Computed values

Q: What does DFT (PBEsol) give for AlSiCN (#156)?
A: The lowest q = 0 optical phonon frequency ν_opt (minus sign if imaginary) is 242.2 cm-1, the direction-averaged lattice contribution to the thermal conductivity at 300 K is 288.4 W m⁻¹ K⁻¹, the κ_lat ⊥ c at 300 K is 321.1 W m⁻¹ K⁻¹, the c-axis lattice thermal conductivity at 300 K is 222.9 W m⁻¹ K⁻¹ and the κl,avg (300 K, no isotope scattering) is 297.4 W m⁻¹ K⁻¹.

Task: estimate the MACE-MPA-0 (machine-learned potential) result for KAuCdS2 (#13) (remark: doubtful: it relaxed to a cell whose proportions differ from the given one's by over 8%).
Answer: lowest q = 0 optical phonon frequency ν_opt (minus sign if imaginary) 26.97 cm-1

Task: estimate the DFT (PBEsol) result for ZrTiAl6 (P-6m2).
Answer: lowest q = 0 optical phonon frequency ν_opt (minus sign if imaginary) 136.0 cm-1, basal-plane ρe-ph at 300 K 33.97 μΩ-cm, ρc (phonon-limited, 300 K) 24.34 μΩ-cm, electron-phonon coupling strength λ 0.492 and electron mean free path at 300 K 4.677 nm

Q: What does PET-OMat-S+D3(BJ) (machine-learned potential) give for CdCu2GeTeSe3 (#8) (on the lattice of MgCu2GeTeSe3)?
A: The lowest q = 0 optical phonon frequency ν_opt (minus sign if imaginary) is 26.49 cm-1.

Q: What does DFT (PBEsol) give for CaLaPd2As2 (P-3m1)?
A: The lowest q = 0 optical phonon frequency ν_opt (minus sign if imaginary) is 55.88 cm-1.

Q: What does DFT (PBEsol) give for BeMg3S2Te2 (#160)?
A: The lowest q = 0 optical phonon frequency ν_opt (minus sign if imaginary) is 29.37 cm-1, the mean clamped-ion dielectric constant is 5.420 and the directionally averaged long-wavelength refractive index is 2.328.

Q: What does r2SCAN meta-GGA give for MgGaAlSeS2Te (#1) (-1.6% biaxial strain in the (001) plane)?
A: The lowest q = 0 optical phonon frequency ν_opt (minus sign if imaginary) is 74.36 cm-1, the mean clamped-ion dielectric constant is 5.411 and the directionally averaged long-wavelength refractive index is 2.326.

Q: What does rVV10 give for GeZr2S3Se3 (#156) (+0.75% biaxial strain in the (10-10) plane)?
A: The lowest q = 0 optical phonon frequency ν_opt (minus sign if imaginary) is 19.80 cm-1.

Task: estimate the r2SCAN meta-GGA result for Mn2CoSn (#216) (+1.2% uniaxial strain along [111]).
Answer: lowest q = 0 optical phonon frequency ν_opt (minus sign if imaginary) 131.7 cm-1

Task: estimate the PET-MAD-S 1.6 (machine-learned potential) result for Cs4Na2SbP (#187).
Answer: lowest q = 0 optical phonon frequency ν_opt (minus sign if imaginary) 41.14 cm-1

Q: What does HSE06 hybrid DFT give for Ta2ZnC (#166)?
A: The lowest q = 0 optical phonon frequency ν_opt (minus sign if imaginary) is 114.8 cm-1.

Task: estimate the DFT (PBEsol) result for Y3Ru2Pt (#123).
Answer: lowest q = 0 optical phonon frequency ν_opt (minus sign if imaginary) 65.20 cm-1, basal-plane ρe-ph at 300 K 8.593 μΩ-cm, ρc (phonon-limited, 300 K) 5.304 μΩ-cm, electron-phonon coupling strength λ 0.134 and electron mean free path at 300 K 23.72 nm

Task: estimate the r2SCAN meta-GGA result for Heusler Zr2TiAl (remark: doubtful).
Answer: lowest q = 0 optical phonon frequency ν_opt (minus sign if imaginary) 172.3 cm-1

Q: What does PET-OMat-S (machine-learned potential) give for VPd2Zn (#123)?
A: The lowest q = 0 optical phonon frequency ν_opt (minus sign if imaginary) is 102.0 cm-1.

Task: estimate the DFT (PBEsol) result for Al5As3Sb2 (Imm2) (+2% biaxial strain in the (001) plane).
Answer: lowest q = 0 optical phonon frequency ν_opt (minus sign if imaginary) 56.85 cm-1, direction-averaged lattice contribution to the thermal conductivity at 300 K 25.44 W m⁻¹ K⁻¹ and κl,avg (300 K, no isotope scattering) 25.71 W m⁻¹ K⁻¹

Task: estimate the DFT (PBEsol) result for SiGe9 (#119) (-0.8% uniaxial strain along [110]).
Answer: lowest q = 0 optical phonon frequency ν_opt (minus sign if imaginary) 60.92 cm-1

Task: estimate the DFT (PBEsol) result for Ga2BP3 (#44).
Answer: lowest q = 0 optical phonon frequency ν_opt (minus sign if imaginary) 102.2 cm-1

Q: What does r2SCAN meta-GGA give for Li2H4O2BrI (#25) (+1% uniaxial strain along [001])?
A: The lowest q = 0 optical phonon frequency ν_opt (minus sign if imaginary) is 37.38 cm-1, the mean clamped-ion dielectric constant is 2.976 and the directionally averaged long-wavelength refractive index is 1.725.

Q: What does HSE06 hybrid DFT give for cubic perovskite BaMoO3 (Pm-3m) (+3.6% biaxial strain in the (001) plane, other dimensions held)?
A: The lowest q = 0 optical phonon frequency ν_opt (minus sign if imaginary) is 116.9 cm-1.

Task: estimate the DFT (PBEsol) result for Ta2Ti2GeSi (#99) (+1.5% shear strain between [110] and [001]).
Answer: lowest q = 0 optical phonon frequency ν_opt (minus sign if imaginary) 83.11 cm-1

Task: estimate the PET-MAD-S 1.6 (machine-learned potential) result for ZrSi2C3 (#25).
Answer: lowest q = 0 optical phonon frequency ν_opt (minus sign if imaginary) 112.7 cm-1

Q: What does r2SCAN meta-GGA give for ScBi3Se6 (#11)?
A: The lowest q = 0 optical phonon frequency ν_opt (minus sign if imaginary) is 13.67 cm-1.

Q: What does DFT (PBEsol) give for Y2FeZnO6 (#148) (on the lattice of La2FeZnO6)?
A: The lowest q = 0 optical phonon frequency ν_opt (minus sign if imaginary) is 128.9 cm-1.

Q: What does r2SCAN meta-GGA give for Cs2ZrCl6 (#164)?
A: The lowest q = 0 optical phonon frequency ν_opt (minus sign if imaginary) is 43.44 cm-1.